Simulation summary

1. LiAgMoCl6 (P-31c): r2SCAN+U effective valence band density of states (300 K) 1.3e+20 per cm³, E(VB) − E(VB−1) in the spin channel of the valence-band maximum 0.00 eV, ΔE to VB top of opposite spin 0.25 eV
2. C16H6O8Pb2 (C2/m), Pb vacancy, in equilibrium with the phases into which the crystal would decompose: r2SCAN+rVV10 with HSE06 band edges (remark: further charges may be stable) formation energy (EF = Eg/2) 3.18 eV
3. Fe2Ge (I4/mmm): r²SCAN unscreened Drude plasma frequency ħω_p 6.42 eV, lowest unscreened intraband plasma energy over electric-field directions 6.31 eV, lowest plasmon energy 19.44 eV, plasmonic quality factor −ε1/ε2 at 633 nm 0.21, solar absorptance of an opaque sample 37 %, T_lum (film thickness 10 nm) 27 %
4. Pb2VOF6 (C2/c): r2SCAN+U convex hull distance ΔE_hull 0.0 meV atom⁻¹, ρ 6.72 g/cc, formation energy with SOC -2.651 eV atom⁻¹
5. Cu2Ga2Te3Se (C2): r2SCAN with spin–orbit coupling (remark: The undoped crystal's own electrons and holes change the coefficient by 10 μV/K or more up to 10¹⁹ per cm³ at 900 K, and the second set's often at heavier doping and lower temperature too. Those values hang on the gap, and on giving electrons and holes the same relaxation time. r2SCAN usually makes a gap too narrow. HSE06 gives these bands a gap of 1.19 eV) σ/τ (undoped, best-conducting axis, 300 K) 1.2e-05 ×10¹⁸ per Ω m s, σ/τ (undoped, best-conducting axis, 600 K) 0.010 ×10¹⁸ per Ω m s, σ/τ (undoped, best-conducting axis, 900 K) 0.14 ×10¹⁸ per Ω m s, second-largest eigenvalue of the σ/τ tensor at zero doping and 300 K 1.1e-05 ×10¹⁸ per Ω m s, second-largest eigenvalue of the σ/τ tensor at zero doping and 600 K 0.0094 ×10¹⁸ per Ω m s, second-largest eigenvalue of the σ/τ tensor at zero doping and 900 K 0.13 ×10¹⁸ per Ω m s
6. Al4TiO8 (C2/m): rigid-ion Morse (force field) lowest zone-centre optic mode frequency (negative when imaginary) 171.5 cm-1
7. La2Ir (P-3m1): r2SCAN+rVV10 unscreened Drude plasma frequency ħω_p 3.69 eV, lowest plasmon energy 10.65 eV, plasmonic quality factor −ε1/ε2 at 633 nm 0.49, solar absorptance of an opaque sample 47 %, T_lum (film thickness 10 nm) 47 %, width of the photon-energy range with hyperbolic dispersion 0.00 eV
8. Li15MgCd4 (P4/mmm): r²SCAN density of states at the Fermi energy 0.33 per eV per atom
9. TaNi3Ge2 (P63/mmc): LDA N(E) within ~0.4 eV of EF 0.584 states/eV per atom
10. beta-Zn2V2O7 (C2/m): GGA-PBEsol calculated band gap 2.0 eV
11. α-MoO3 (Pnma), neutral vacancy on the molybdenum sublattice, molybdenum chemical potential at its upper limit: r2SCAN+rVV10 total magnetic moment change ΔM 0.0 μB
12. Zn12Sn (I4/mmm): r²SCAN ε′(633 nm) -43, imaginary dielectric function ε2(633 nm) 27
13. In2Te (P-3m1): r²SCAN plasma frequency 4.5 eV, rms electron speed at EF 0.91 ×10⁶ m/s, N(EF) for both spins 0.29 per eV per atom, dimensionless electron–phonon coupling (EPC) strength λ 0.56, electron-phonon coupling parameter for transport 0.55, median phonon energy weighted by α_tr²F(ω)/ω 8.5 meV
14. Cu2PuI8 (C2/m): r2SCAN+U+rVV10 calculated min. direct gap 0.38 eV, calculated band gap in the presence of spin-orbit coupling 0.58 eV
15. BiFeSbO6 (P-3): HSE highest Fe on-site moment magnitude within atom-centered spheres 3.98 μB, highest O on-site moment magnitude within atom-centered spheres 0.12 μB
16. sphalerite-type CdSe, cadmium self-interstitial, under the most favorable growth conditions for the defect: r2SCAN+rVV10 with HSE06 band edges (remark: further charges may be stable) formation energy at the VBM for charge state +2 -1.04 eV, formation energy at the VBM for charge state +1 0.42 eV, formation energy at the VBM for charge state 0 1.93 eV